| Formula | Space group | Method | Remark | Result |
|---|---|---|---|---|
| Ra₂V₃HP₆O₂₂ | P1̄, no. 2 | r2SCAN+U | - | volume of the unit cell 446.1 Å³; number of formula units Z 1 |
| CuMnBr4 | P2/c | r2SCAN+U+rVV10 | - | volume of the unit cell (Z = 2) 293.0 Å³; volume per atom 24.42 Å³ |
| Ga₃Al₃P₄N₂ | P3m1, no. 156 | r2SCAN+D4 | - | volume of the unit cell 200.7 Å³; number of formula units Z 1; volume per atom 16.72 Å³ |
| zinc blende indium(III) arsenide | F4̄3m, no. 216 | PBEsol | - | volume of the unit cell 226.0 Å³; number of atoms in the cell 8 |
| wolframite indium orthotantalate | - | optB88-vdW | - | volume of the unit cell (12 atoms) 148.6 Å³; volume per atom 12.38 Å³ |
| aluminum triiodide (AlI₃) | P2₁/c, no. 14 | r2SCAN+D4 | - | volume of the unit cell 680.6 Å³; number of formula units Z 4 |
| Sn₂PbSeTe₂ | P3m1, no. 156 | PBE | - | volume of the unit cell 190.6 Å³; number of atoms in the cell 6; volume per atom 31.77 Å³ |
| Ti4C2PS | P-6m2 | r²SCAN | - | volume of the unit cell 100.2 Å³; number of atoms in the cell 8 |
| SrMg₂PAs | I4mm, no. 107 | PBEsol | - | volume of the unit cell 229.0 Å³; number of atoms in the cell 10 |
| YbGa₃ | I4/mmm, no. 139 | r²SCAN | - | volume of the unit cell (8 atoms) 154.2 Å³ |
| Ca₇GeMo₈O₃₂ | P1, no. 1 | r2SCANh | - | volume of the unit cell 622.1 Å³; number of formula units Z 1 |
| B1 calcium monoselenide | - | PBEsol | - | volume of the unit cell 202.1 Å³; number of formula units Z 4 |
| BeSnP2 | I-42d | r²SCAN | - | volume of the unit cell (Z = 4) 317.9 Å³; volume per atom 19.87 Å³ |
| cadmium hafnate (CdHfO₃) | R3̄, no. 148 | LDA | - | volume of the unit cell (hexagonal axes, Z = 6) 378.3 Å³; volume per atom 12.61 Å³ |
| CsAgTe | P6₃/mmc, no. 194 | WC | - | volume of the unit cell (Z = 2) 215.8 Å³ |
| HfMn2SiC | Cmcm | r²SCAN | - | volume of the unit cell (20 atoms) 252.0 Å³ |
| Ti₂VN₃ | I4/mmm, no. 139 | r²SCAN | - | volume of the unit cell 112.6 Å³; number of formula units Z 2; volume per atom 9.380 Å³ |
| RbMg₄LaAs₄ | P2/m, no. 10 | PBEsol | - | volume of the unit cell 251.9 Å³; number of atoms in the cell 10; volume per atom 25.19 Å³ |
| BaCaAu₂Zn₂ | C2/m, no. 12 | r²SCAN | - | volume of the unit cell 295.5 Å³; number of formula units Z 2 |
| manganese germanium nitride (MnGeN₂) | P6₃/mmc, no. 194 | HSE06 | doubtful | volume of the unit cell 85.17 Å³; number of formula units Z 2 |
| NbV2O6 | Pmn21 | PBE+U | - | volume of the unit cell (18 atoms) 197.3 Å³ |
| CdHg₅Se₆ | P31m, no. 157 | r²SCAN | - | volume of the unit cell (12 atoms) 355.2 Å³; volume per atom 29.60 Å³ |
| PF₄ | P1, no. 1 | PET-MAD-S 1.6+D3(BJ) (machine-learned potential) | - | volume of the unit cell (10 atoms) 148.9 Å³; volume per atom 14.89 Å³ |
| Cs3BiCl6 | Fm-3m | r2SCAN+rVV10 | - | volume of the unit cell 1622 Å³; number of atoms in the cell 40 |